Simulation summary

CaY2ScS4 (space group P2/m, monoclinic); r2SCAN; L*: 79; a* coordinate in CIELAB color space: 0.00; CIELAB b* (+ yellow, − blue): 77; C*: 77